| Crystal | Symmetry | Theory | Wavelength at the reflectance minimum [nm] | Reflectivity at the bottom of the spectral dip [%] |
|---|---|---|---|---|
| In3Mg6Ca2 | P-62m, No. 189 | r2SCAN | 440 | 62 |
| GaZnCuTi | Pmmm, No. 47 | r2SCAN | 390 | 39 |
| GaZnPtRh | F-43m, No. 216 | r2SCAN | 430 | 33 |
| Hf2CuSb3 | P-4m2 | r2SCAN | 410 | 40 |
| BiBa2As2 | Cmmm, No. 65 | r2SCAN+rVV10 | 550 | 35 |
| PdCaSb | P-6m2, No. 187 | r2SCAN | 730 | 14 |
| AuBaTe2 | I-42d, No. 122 | r2SCAN+rVV10 | 480 | 26 |
| PdCa2SrBa | P4/mmm, No. 123 | r2SCAN | 410 | 36 |
| Pt2ThAc | R-3m, No. 166 | r2SCAN | 420 | 23 |